1. monoclinic TbGeSe3 in P21/c, No. 14: r²SCAN+D4 unit cell volume (20 atoms) 461.0 Å³